{"formula": "SrCaPtAu", "sg": "C2", "xc": "AM05", "volume of the conventional unit cell [Å³]": 200.9, "number of formula units Z": 2}
{"formula": "LaAg2", "sg": "Imma", "xc": "PBE", "cell volume V (Z = 4) [Å³]": 298.7}
{"formula": "zirconium dibromide", "sg": "R3m", "xc": "r2SCAN+rVV10", "conventional cell volume (hexagonal axes, 9 atoms) [Å³]": 223.7, "volume per atom [Å³]": 24.85}
{"formula": "TaRu3Ga2", "sg": "P4/mmm", "xc": "LDA", "volume of the conventional unit cell [Å³]": 83.17, "number of formula units Z": 1}
{"formula": "BeCd2S3", "sg": "P-3m1", "xc": "HSE06", "cell volume V (Z = 1) [Å³]": 105.0, "volume per atom [Å³]": 17.49}
{"formula": "Ba2HfNbO6", "sg": "P4/mmm", "xc": "PBEsol", "volume of the unit cell [Å³]": 139.8, "number of formula units Z": 1}
{"formula": "MnCo4Ni3", "sg": "P-4m2", "xc": "MACE-MPA-0 (machine-learned potential)", "volume of the unit cell [Å³]": 89.54, "number of atoms in the cell": 8, "volume per atom [Å³]": 11.19}
{"formula": "ScTiGa2O6", "sg": "R3", "xc": "SevenNet-l3i5 (machine-learned potential)", "unit cell volume (hexagonal axes, Z = 3) [Å³]": 323.1, "volume per atom [Å³]": 10.77}
{"formula": "InGaTe3", "sg": "Cm", "xc": "r2SCAN", "volume of the conventional unit cell [Å³]": 347.2, "number of atoms in the cell": 10}
{"formula": "BiYO3", "sg": "R-3", "xc": "LDA", "cell volume (hexagonal axes) [Å³]": 442.7, "number of formula units Z": 6}
{"formula": "K2Pa2NpSe6", "sg": "C2/m", "xc": "r2SCAN+rVV10", "unit cell volume [Å³]": 713.9, "number of atoms in the cell": 22}
{"formula": "NaZnAs", "sg": "P4/nmm", "xc": "PBEsol", "cell volume V (6 atoms) [Å³]": 120.1, "volume per atom [Å³]": 20.01}
{"formula": "Zr3Ru4Ge4", "sg": "Immm", "xc": "r2SCAN", "cell volume (Z = 2) [Å³]": 363.9}
{"formula": "Li2CdSiGe2", "sg": "R3m", "xc": "PBE", "volume of the conventional unit cell (hexagonal axes, Z = 3) [Å³]": 347.7, "volume per atom [Å³]": 19.32}
{"formula": "LuIn3", "sg": "Pm-3m", "xc": "PET-OMat-S (machine-learned potential)", "cell volume [Å³]": 98.99, "number of formula units Z": 1}
{"formula": "Li5Ga6", "sg": "Cmmm", "xc": "r2SCAN", "unit-cell volume [Å³]": 357.3, "number of atoms in the cell": 22}